First-principles data

Compound  Space group  Functional  Remark  ΔH_mix relative to CsHS (P21/m) and CsHSe (P21/m) [meV/atom]
Cs4 H4 S3 Se1  Cm  r²SCAN+D3(BJ)-ATM  doubtful: it includes the strain energy of another functional's geometry  1.781